lead metaantimonate (PbSb2O6) in Pmma was studied in MACE-MPA-0 (machine-learned potential), where its unit cell volume (18 atoms) equals 256.8 Å³.

Within r2SCAN+rVV10, GaHg2CuSe4 in I-4 is found to have a unit cell volume of 399.4 Å³, a number of atoms in the cell of 16 and a volume per atom of 24.96 Å³.